Compound & Symmetry & Case & Method & Remark & Result & observed \\
\hline
orthorhombic CeDyS3 & No. 62 & - & r²SCAN & 4f levels left out & energy above hull (E_hull) 3 meV atom⁻¹; mass density 5.79 g/cm^3; net magnetic moment excluding Dy 4f moments 1 μB per formula unit & density 5.98 g/cm³ (Gd2S3 type, X-ray density, X-ray diffraction) \\
SrTiO3/K0.5Na0.5Ta0.25Nb0.75O3 heterojunction, strained to Sr0.5Pb0.5TiO3 (001) & - & - & a dielectric-dependent hybrid with spin–orbit coupling & this method failed a lab check: barrier for electrons & CBO (K0.5Na0.5Ta0.25Nb0.75O3 relative to SrTiO3) -0.474 eV & - \\
monoclinic Cs2Mg2KTlTe4 & No. 8 & - & HSE & - & calculated band gap Eg 2.3 eV & - \\
orthorhombic SrCaPt2Ga & No. 44 & -1.5% (010) biaxial strain & SevenNet-0 (machine-learned potential) & - & cell volume per atom 23 Å³ per atom & - \\
rhombohedral La3Zn2Al7 & No. 166 & - & r²SCAN & - & unscreened Drude plasma frequency ħω_p 3.01 eV; minimum principal-axis bare plasma energy ħω_p,min 2.92 eV; lowest plasmon frequency 13.19 eV; negative of the ratio of the real to the imaginary part of the permittivity at 633 nm 0.19; total solar absorptance of an opaque surface 34 %; visible light transmittance of a 10 nm film 14 % & - \\
CsBeMnSe3 & Cmcm & - & r²SCAN+rVV10 & - & average Bader volume per Cs atom 35.7 Å3; average Bader volume per Be atom 2.3 Å3; average Bader volume per Mn atom 11.2 Å3; average Bader volume per Se atom 33.5 Å3 & - \\
tetragonal V2GaSn & No. 123 & - & r²SCAN & - & decomposition energy ΔEd (compound minus competing phases) 122 meV atom⁻¹; cohesive energy 3.95 eV atom⁻¹; electronic density of states at the Fermi level N(EF) 0.46 per eV per atom & - \\
tetragonal HfTaSi2As2 & No. 99 & - & r²SCAN & - & average Bader volume per Hf atom 13.1 Å3; average Bader volume per Ta atom 13.9 Å3; average Bader volume per Si atom 16.5 Å3; average Bader volume per As atom 20.5 Å3 & - \\
Na2ZnBr2I2 & P1 & on the lattice of Ag2ZnBr2I2 & GGA-PBEsol & - & calculated lowest direct bandgap 3.058 eV & - \\
trigonal HfZrVSe6 & No. 149 & - & HSE & - & maximum local spin moment 1.765 μ_B & - \\
monoclinic ZnN4H8Cl2 & No. 12 & - & r²SCAN+rVV10 & - & N NQCC (absolute value) 4.42 MHz; highest N NQR frequency 4.39 MHz; Cl-site Vzz 5.02 ×10²¹ V/m²; chlorine electric field gradient (EFG) asymmetry parameter 0.21; Cl NQCC (absolute value) 9.91 MHz; highest Cl NQR frequency 4.99 MHz & - \\
(10-4)-oriented monoclinic Hg3V2O6 surface & No. 14 & - & r²SCAN & - & E_surf 0.2 J/m^2 & - \\